- Ni8Sn2Sb [Immm, #71], neutral Ni monovacancy (10-fold site), 33-site supercell, all Δμ = 0 relative to the elemental phases: PET-OMat-S (machine-learned potential) ΔE_f 0.49 eV
- HfZrTaSi6 [P2, #3], neutral Zr monovacancy, 36-site supercell, all Δμ = 0 relative to the elemental phases: LDA (remark: doubtful: it includes the strain energy of another functional's geometry) ΔE_f 4.81 eV
- ordered Ga0.875Al0.125Sb [F-43m, #216], neutral Ga monovacancy, lattice site 4a (0 0 0), μ_Ga at the Ga-rich limit: r²SCAN+rVV10 ΔE_f 2.17 eV
- Ca2Pt4SnSi3 [P-4m2], neutral Si vacancy (5-fold site), 30-atom cell, from the pure elements: PET-OMat-S (machine-learned potential) ΔE_f 1.85 eV
- SrRhGe2Si [I4mm, #107], neutral Si monovacancy, 45-site supercell, all Δμ = 0 relative to the elemental phases: r²SCAN (remark: doubtful) ΔE_f 1.36 eV
- La6GeP2Te3 [P-1, #2], neutral La monovacancy (next to 2 Ge, 1 P and 3 Te), 36-site supercell, all Δμ = 0 relative to the elemental phases: PET-MAD-S 1.6 (machine-learned potential) ΔE_f 3.89 eV
- CaPbHf2O6 [Imm2, #44], neutral O monovacancy (site 1 of 3), 40-site supercell, all Δμ = 0 relative to the elemental phases: OFR2 (remark: doubtful: it includes the strain energy of another functional's geometry) ΔE_f 6.13 eV
- Ni4Ag3In3 [P-3m1, #164], neutral Ag monovacancy (11-fold site), 30-site supercell, all Δμ = 0 relative to the elemental phases: r²SCAN ΔE_f 1.05 eV